With r2SCAN+rVV10, we obtain for Ba3SiS5 [Pnma] a C$_{44}$ of 24.5 GPa, a C$_{55}$ of 22.3 GPa and a C$_{66}$ of 23.6 GPa.

Calculations on chalcopyrite cadmium tin diarsenide with r2SCAN with spin–orbit coupling (remark: The undoped crystal's own electrons and holes change the coefficient by 10 μV/K or more up to 10¹⁹ per cm³ at 300 K, up to 10¹⁹ at 600 K and up to 10²⁰ at 900 K, and the second set's often at heavier doping and lower temperature too. Those values, of which some even have their sign reversed, hang on the gap, and on giving electrons and holes the same relaxation time. r2SCAN usually makes a gap too narrow. HSE06 gives these bands a gap of 0.25 eV) yield a Seebeck tensor component S$_{aa}$ at 300 K without doping of -73 uV/K, a Seebeck tensor component S$_{aa}$ at 600 K without doping of -65 uV/K, a Seebeck tensor component S$_{aa}$ at 900 K without doping of -55 uV/K, a S$_{c}$ (undoped, 300 K) of -81 uV/K, a S$_{c}$ (undoped, 600 K) of -63 uV/K and a S$_{c}$ (undoped, 900 K) of -53 uV/K.